First-principles data

| Formula | Symmetry | Theory | Calculated least direct gap [eV] |
|---|---|---|---|
| NS₂O₂ | Cm | HSE | 2.47 |